First-principles data

Y2ZrN2S2 in Pnma was studied in r2SCAN+rVV10, where its unit cell volume (28 atoms) equals 512.7 Å³ and its volume per atom equals 18.31 Å³.